Formula  Symmetry  Theory  Remark  Result
AlMn<sub>3</sub>Ir<sub>4</sub>  Im-3m  MACE-MPA-0 (machine-learned potential)  -  cell volume V (16 atoms) 224.5 Å³
Ga<sub>3</sub>InBAs<sub>5</sub>  R3m  DFT (PBEsol)  -  unit cell volume (hexagonal axes) 655.9 Å³; number of formula units Z 3
BaSrS2O8  P-3m1  DFT (PBEsol)  -  unit cell volume 200.3 Å³; number of formula units Z 1
Nb<sub>2</sub>ZrTi<sub>3</sub>N<sub>6</sub>  P3m1  DFT (PBE)  -  conventional cell volume 125.2 Å³; number of formula units Z 1
BiZr  P2<sub>1</sub>3  HSE06 hybrid DFT  -  cell volume V (Z = 4) 193.0 Å³
TaTlF<sub>6</sub>  R-3  HSE06 hybrid DFT  doubtful: it relaxed to a cell whose proportions differ from the given one's by over 8%  unit-cell volume (hexagonal axes) 635.4 Å³; number of atoms in the cell 24; volume per atom 26.47 Å³
HfCu<sub>2</sub>Se<sub>3</sub>  C2/m  HSE06 hybrid DFT  -  unit-cell volume 510.7 Å³; number of atoms in the cell 24
RuSr<sub>2</sub>BO<sub>6</sub>  Fm-3m  DFT (PBEsol)  not the ground state; doubtful  unit-cell volume 404.6 Å³; number of atoms in the cell 40
NbNaK<sub>2</sub>O<sub>8</sub>  I-42m  AM05  -  cell volume 341.1 Å³; number of atoms in the cell 24
CuGaGeSiAs4  I-4  HSE06 hybrid DFT  -  cell volume (Z = 2) 347.0 Å³; volume per atom 21.69 Å³
Ga<sub>2</sub>Ag<sub>5</sub>Mg  I4/mmm  r2SCAN meta-GGA  -  unit-cell volume (16 atoms) 273.6 Å³
Ta3WSi4C8  I-4m2  DFT (PBEsol)  -  unit cell volume (Z = 2) 387.9 Å³